Calculated properties

r²SCAN run on Ba2CaZn3 in Cmmm finished: energy above hull = 75 meV/atom, cohesive energy = 1.92 eV/atom, states at Fermi level = 0.71 per eV per atom, unenhanced Sommerfeld coefficient = 10.08 mJ/(mol K²), density = 4.63 g/cm³
r²SCAN run on tetragonal Ca₂Rh₄GaGe₃ in P4̄m2, tetragonal finished: energy above hull = 38 meV/atom, cohesive energy = 4.85 eV/atom, states at Fermi level = 0.43 per eV per atom, unenhanced Sommerfeld coefficient = 10.1 mJ/(mol K²), density = 7.27 g/cm³
r²SCAN run on tetragonal BaPdN in P4₂/mmc, tetragonal finished: energy above hull = 125 meV/atom, cohesive energy = 4.18 eV/atom, states at Fermi level = 0.42 per eV per atom, unenhanced Sommerfeld coefficient = 2.94 mJ/(mol K²), density = 6.80 g/cm³
r²SCAN run on monoclinic IrCu₇Zn₃ in Cm, monoclinic finished: energy above hull = 108 meV/atom, cohesive energy = 3.53 eV/atom, states at Fermi level = 0.33 per eV per atom, unenhanced Sommerfeld coefficient = 8.6 mJ/(mol K²), density = 9.85 g/cm³, formation energy with spin-orbit coupling = -0.005 eV/atom
r²SCAN run on orthorhombic Sc₂Co₄Ga₃ in Cmce, orthorhombic finished: energy above hull = 80 meV/atom, cohesive energy = 4.27 eV/atom, states at Fermi level = 0.48 per eV per atom, unenhanced Sommerfeld coefficient = 10.17 mJ/(mol K²), density = 6.85 g/cm³
r2SCAN+rVV10 run on tetragonal La₂YScO in P4/mmm, tetragonal finished: energy above hull = 36 meV/atom, cohesive energy = 5.25 eV/atom, states at Fermi level = 0.70 per eV per atom, unenhanced Sommerfeld coefficient = 8.30 mJ/(mol K²), density = 5.70 g/cm³
r²SCAN run on Cs2SrNpO6 in Fm-3m finished: energy above hull = 95 meV/atom, cohesive energy = 4.90 eV/atom, states at Fermi level = 1.06 per eV per atom, unenhanced Sommerfeld coefficient = 25.1 mJ/(mol K²), density = 6.17 g/cm³, formation energy with spin-orbit coupling = -2.515 eV/atom
r²SCAN run on tetragonal IrPd₃In₄ in P4/mmm, tetragonal finished: energy above hull = 34 meV/atom, cohesive energy = 4.08 eV/atom, states at Fermi level = 0.28 per eV per atom, unenhanced Sommerfeld coefficient = 5.28 mJ/(mol K²), density = 11.69 g/cm³, formation energy with spin-orbit coupling = -0.447 eV/atom
r²SCAN run on monoclinic Sr₄Ge₅Si₂ in P2/m, monoclinic finished: energy above hull = 56 meV/atom, cohesive energy = 3.77 eV/atom, states at Fermi level = 0.44 per eV per atom, unenhanced Sommerfeld coefficient = 11.3 mJ/(mol K²), density = 4.60 g/cm³
r²SCAN run on orthorhombic Mg₂Zr₃Ag₂ in Cmmm, orthorhombic finished: energy above hull = 74 meV/atom, cohesive energy = 3.79 eV/atom, states at Fermi level = 0.62 per eV per atom, unenhanced Sommerfeld coefficient = 10.29 mJ/(mol K²), density = 5.96 g/cm³
r²SCAN run on monoclinic CoPt₂Ge₄ in C2/m, monoclinic finished: energy above hull = 51 meV/atom, cohesive energy = 4.79 eV/atom, states at Fermi level = 0.23 per eV per atom, unenhanced Sommerfeld coefficient = 3.71 mJ/(mol K²), density = 10.96 g/cm³, formation energy with spin-orbit coupling = -0.258 eV/atom
r2SCAN+rVV10 run on monoclinic Rb₃NaU₂S₆ in C2/m, monoclinic finished: energy above hull = 0.0 meV/atom, cohesive energy = 4.56 eV/atom, states at Fermi level = 0.16 per eV per atom, unenhanced Sommerfeld coefficient = 4.4 mJ/(mol K²), density = 4.73 g/cm³, formation energy with spin-orbit coupling = -1.727 eV/atom
r²SCAN run on NpTiS3 in Pnma finished: energy above hull = 31 meV/atom, cohesive energy = 5.46 eV/atom, states at Fermi level = 0.27 per eV per atom, unenhanced Sommerfeld coefficient = 3.15 mJ/(mol K²), density = 6.55 g/cm³, formation energy with spin-orbit coupling = -1.839 eV/atom
r²SCAN run on trigonal Sc₃PtZn₂ in P3̄m1, trigonal finished: energy above hull = 0.0 meV/atom, cohesive energy = 4.19 eV/atom, states at Fermi level = 0.64 per eV per atom, unenhanced Sommerfeld coefficient = 9.06 mJ/(mol K²), density = 7.06 g/cm³, formation energy with spin-orbit coupling = -0.736 eV/atom
r²SCAN run on hexagonal HoRhIn in P6̄2m, hexagonal finished: energy above hull = 7 meV/atom, states at Fermi level = 0.58 per eV per atom, unenhanced Sommerfeld coefficient = 4.08 mJ/(mol K²), density = 10.2 g/cm³
r²SCAN run on Sc3Co2Al in P4/mmm finished: energy above hull = 0.0 meV/atom, cohesive energy = 4.58 eV/atom, states at Fermi level = 0.37 per eV per atom, unenhanced Sommerfeld coefficient = 5.22 mJ/(mol K²), density = 4.57 g/cm³